First-principles data

In<sub>2</sub>Se<sub>5</sub>Tl<sub>4</sub> [P2<sub>1</sub>/c] was studied in HSE06+D3, where its cell volume (44 atoms) equals 1217 Å³ and its volume per atom equals 27.65 Å³.
N<sub>6</sub>NbZr<sub>5</sub> [P4/mmm] was studied in HSE03+SOC, where its cell volume V equals 140.0 Å³ and its number of formula units Z equals 1.
Au<sub>2</sub>BaPb<sub>2</sub> [P2<sub>1</sub>/m] was studied in DFT (PBEsol), where its cell volume V (10 atoms) equals 275.8 Å³.
Al<sub>2</sub>Au<sub>2</sub>Ga [Cmc2<sub>1</sub>] was studied in DFT (r2SCAN), where its cell volume V (Z = 4) equals 357.1 Å³.
AgAl [P4/mmm] was studied in MACE-MPA-0 (machine-learned potential), where its volume of the unit cell equals 33.52 Å³, its number of atoms in the cell equals 2 and its volume per atom equals 16.76 Å³.
Within SevenNet-l3i5 (machine-learned potential), CdMnTe2 [R3m] (remark: not the ground state) is found to have a conventional cell volume (hexagonal axes, 12 atoms) of 409.8 Å³.
Y2Mo3Si4 [Pnma] was studied in DFT (r2SCAN), where its unit-cell volume equals 605.2 Å³ and its number of atoms in the cell equals 36.
Within r2SCAN+rVV10, K2TiO3 [Cmcm] is found to have a unit cell volume (Z = 4) of 373.7 Å³.
Cs2PbCuF6 [I4/mmm] was studied in DFT (r2SCAN), where its volume of the unit cell (20 atoms) equals 367.0 Å³ and its volume per atom equals 18.35 Å³.
Within DFT (PBEsol), SrCdSi3 [I4mm] is found to have a cell volume of 209.1 Å³ and a number of atoms in the cell of 10.
CSi<sub>3</sub> [P-3m1] was studied in DFT (PBEsol), where its volume of the unit cell equals 115.9 Å³, its number of atoms in the cell equals 8 and its volume per atom equals 14.48 Å³.
Within DFT (PBE), Ta2Nb2C2TeS [Pmm2] is found to have a unit cell volume (8 atoms) of 119.5 Å³ and a volume per atom of 14.94 Å³.
Within r2SCAN+rVV10, Ac<sub>2</sub>Br<sub>2</sub>Pb [R-3m] is found to have a unit cell volume (hexagonal axes, 15 atoms) of 587.6 Å³.
AlB<sub>4</sub>N<sub>4</sub>P [Cm] was studied in PET-OMat-S (machine-learned potential), where its cell volume V (Z = 2) equals 157.4 Å³.
CoSbZn [F-43m] was studied in DFT (r2SCAN), where its conventional cell volume (12 atoms) equals 199.7 Å³.
Al<sub>2</sub>GaLi<sub>3</sub>O<sub>6</sub> [C2/m] was studied in DFT (PBEsol), where its cell volume V (24 atoms) equals 199.6 Å³ and its volume per atom equals 8.316 Å³.
Within hybrid DFT (HSE06), BaTiV2O8 [P-3m1] is found to have a cell volume V of 186.5 Å³ and a number of formula units Z of 1.
Within hybrid DFT (HSE06), Al<sub>2</sub>N<sub>3</sub>Sc [Cmc2<sub>1</sub>] is found to have a unit cell volume (24 atoms) of 275.3 Å³.
Hg<sub>2</sub>Mn<sub>4</sub>Se<sub>5</sub>Te [P3m1] was studied in SevenNet-l3i5 (machine-learned potential), where its unit cell volume equals 342.0 Å³ and its number of atoms in the cell equals 12.
Within r2SCAN+D4, H<sub>6</sub>O<sub>2</sub>Si<sub>2</sub> [P1] is found to have a cell volume V of 115.6 Å³, a number of atoms in the cell of 10 and a volume per atom of 11.56 Å³.
hafnium silicate [Cmmm] was studied in r2SCAN+D3(BJ)-ATM, where its volume of the conventional unit cell (Z = 2) equals 121.1 Å³.
Within DFT (PBEsol), LaPd2P2 [I4/mmm] is found to have a cell volume V of 170.8 Å³, a number of formula units Z of 2 and a volume per atom of 17.08 Å³.
Within r2SCAN+rVV10, ZnSe6 [C2] is found to have a unit cell volume (Z = 2) of 360.1 Å³.
AgIn<sub>5</sub>Li<sub>2</sub> [I4/mmm] was studied in DFT (PBEsol), where its volume of the conventional unit cell (16 atoms) equals 332.9 Å³.